Simulation summary

Ca2Ga6Pt [P-3m1, No. 164] by r2SCAN => mean Bader basin volume (Ca) 13.8 Å³, mean Bader basin volume (Pt) 26.2 Å³, mean Bader basin volume (Ga) 19.3 Å³
C12H12CuN4O4 [C2/c, No. 15] by r2SCAN+rVV10 => magnetisation 0.038 T
Ge2MnO6 [P4_2/mnm, No. 136], start: r²SCAN by DFT (r2SCAN) => band gap of the r2SCAN run from which G0W0 starts 1.72 eV
Ge2RhTi2 [C2/m, No. 12] by r2SCAN => unscreened plasma energy of free electrons 2.88 eV, least unscreened plasma energy over polarisations 2.73 eV, lowest plasmon 18.50 eV, sunlight absorbed by an opaque piece 45 %, daylight through a 10 nm film 24 %, width of hyperbolic range 0.00 eV